DFT results

Au2InSn (Pmmn) by r²SCAN => states at the Fermi level 0.29 per eV per atom